First-principles data

We ran BEEF-vdW on the (101) surface plane of BaFeP [P4/nmm, tetragonal] (10.6 Å slab) and found that its magnetic moment is 0.15 μB per atom.
We ran r2SCAN on the Ga_Zr-Sr_Zr complex in monoclinic O2Zr [P21/c, monoclinic] and found that its association energy (positive if bound) for Ga_Zr^{-} + Sr_Zr^{2-} ⇌ (Ga_Zr-Sr_Zr)^{3-} is 0.15 eV.
When LuO24Y15 [C2, monoclinic] is calculated with r2SCAN, the electron occupation of the 5d subshell per lutetium atom is 1.2, the centre of gravity of the occupied Lu 5d states with respect to the top of the valence band is -1.99 eV, the electron occupation of the 4f subshell per lutetium atom is 14, the centre of gravity of the occupied Lu 4f states with respect to the top of the valence band is -1.29 eV, the electron occupation of the 4d subshell per yttrium atom is 1.2 and the centre of gravity of the occupied Y 4d states with respect to the top of the valence band is -1.99 eV.
When Ag7Cd4PdGe4S16 [P1] is calculated with r2SCANh, the calculated E_g is 1.35 eV.